{"compound": "RbCaAs", "space_group": "P4/nmm", "method": "r2SCAN+rVV10", "E_form [eV atom⁻¹]": -1.04}
{"compound": "SnO2(100) [P42/mnm]/RuSi(100) [P213], lattice match 2", "method": "r2SCAN+rVV10", "work of separation W_sep [J/m²]": 1.94, "shortest distance across the interface [Å]": 1.63, "interfacial dipole energy [eV]": 1.19}
{"compound": "Zn4P6N12Te", "space_group": "I-43m", "system": "(100) facet, half a layer of P termination above 2 Zn", "method": "r2SCAN meta-GGA", "outward relaxation of surface P atoms relative to the slab center [Å]": 0.14}
{"compound": "SnPt2Gd", "space_group": "P63/mmc", "method": "r2SCAN meta-GGA", "second-order elastic constant C11 [GPa]": 222, "second-order elastic constant C12 [GPa]": 130, "second-order elastic constant C13 [GPa]": 89.9, "second-order elastic constant C33 [GPa]": 188, "second-order elastic constant C44 [GPa]": 52.5}
{"compound": "C30H25BBr3N6Tl", "space_group": "R3", "method": "r2SCAN+rVV10", "calculated minimum direct band gap with spin-orbit coupling [eV]": 3.54}
{"compound": "In2GeS4", "space_group": "C2/m", "system": "(110) facet, half a layer of Ge termination above S", "method": "r2SCAN meta-GGA", "outward relaxation of surface Ge atoms relative to the slab center [Å]": -0.14}
{"compound": "Cu2BaGeSe4", "space_group": "P3121", "method": "r2SCAN+rVV10", "magnitude of the Cu quadrupole coupling constant [MHz]": 8.66, "highest Cu NQR frequency [MHz]": 4.68, "main component V_zz of the EFG tensor at Ge [×10²¹ V/m²]": -1.39, "EFG asymmetry parameter η at the Ge site": 0.57, "magnitude of the Ge quadrupole coupling constant [MHz]": 6.61, "highest Ge NQR frequency [MHz]": 1.07}
{"compound": "LiClO4·H2O", "space_group": "C2/c", "method": "r2SCAN meta-GGA", "B/G": 1.65, "longitudinal speed of sound [km s⁻¹]": 4.80, "transverse wave speed c_T [km s⁻¹]": 2.78, "average elastic wave velocity v_m [km s⁻¹]": 3.08, "T_Debye [K]": 425, "κ_L,min [W/(m·K)]": 1.2}
{"compound": "ZrSi2C3", "space_group": "Imm2", "method": "SevenNet-0 (machine-learned potential)", "V/N [Å³ per atom]": 12.2}
{"compound": "Ga2AgAsSe2", "space_group": "I-4m2", "system": "300 K", "method": "r2SCAN+rVV10", "κ-weighted median phonon group velocity for transport along the most conductive direction [km s⁻¹]": 1.5, "median τ_ph (heat carriers, highest-κ direction) [ps]": 5.1}
{"compound": "Fe3Co4", "space_group": "Cm", "method": "r2SCAN meta-GGA", "n(Fe 3d) per atom summed over filled states": 6.7, "occupied Fe 3d band centre relative to E_F [eV]": -3.09, "n(Co 3d) per atom summed over filled states": 7.7, "occupied Co 3d band centre relative to E_F [eV]": -3.16}
{"compound": "ordered In0.6Ga0.4", "space_group": "P4/mbm", "method": "r2SCAN meta-GGA", "remark": "metallic, and in good metals electrons carry most of the heat", "B/G": 6.63, "longitudinal speed of sound [km s⁻¹]": 2.82, "transverse wave speed c_T [km s⁻¹]": 1.00, "average elastic wave velocity v_m [km s⁻¹]": 1.14, "T_Debye [K]": 118, "κ_L,min [W/(m·K)]": 0.33}
{"compound": "CaTm2S4", "space_group": "Pnma", "method": "r2SCAN meta-GGA", "B/G": 1.91, "longitudinal speed of sound [km s⁻¹]": 4.79, "transverse wave speed c_T [km s⁻¹]": 2.66, "average elastic wave velocity v_m [km s⁻¹]": 2.96, "T_Debye [K]": 311, "κ_L,min [W/(m·K)]": 0.70}
{"compound": "SnU3Cs3S8", "space_group": "R-3m", "method": "r2SCAN+rVV10", "mean Bader effective charge Q_B of Cs [e]": 0.81, "mean Bader effective charge Q_B of U [e]": 2.05, "mean Bader effective charge Q_B of Sn [e]": 1.06, "mean Bader effective charge Q_B of S [e]": -1.20}
{"compound": "UBiBa2S6", "space_group": "C2/m", "method": "r2SCAN+rVV10", "total magnetic moment per atom [Bohr magnetons per atom]": 0.00}
{"compound": "β-MnTe2O5", "system": "Mn–Te exchange defect, charge: 0", "method": "r2SCAN+U", "formation energy of a close antisite pair [eV]": 1.88}